Calculated properties

BaCeO(O₂)₂ [Pmmm] / r2SCAN / unit cell volume (Z = 1): 98.98 Å³
Nb₂O₅ [I4/mmm] / PBE / unit cell volume (Z = 2): 268.8 Å³
Rb₂ZrBr₅Cl [I4mm] / SevenNet-0 (machine-learned potential) / unit cell volume (18 atoms): 650.1 Å³
In₃Ga₃Sb₂P₄ [Cm] / PBEsol / unit cell volume (24 atoms): 604.6 Å³
Pb₂ZrSnO₆ [Fm3̄m] / PBEsol / unit cell volume (40 atoms): 553.2 Å³
orthorhombic Ag₂CrO₄ / r2SCAN+rVV10 / unit cell volume: 374.6 Å³ / number of atoms in the cell: 28
cubic RbPbBr₃ [Pm3̄m] / PBEsol / unit cell volume (Z = 1): 202.0 Å³
PbFBr [P4/nmm] / PBE / unit cell volume (6 atoms): 152.1 Å³